Simulation summary

formula  functional  cell volume V [Å³]  number of atoms in the cell  volume per atom [Å³]
α-BaTi(PO₄)₂  r2SCAN+U  333.1  24  13.88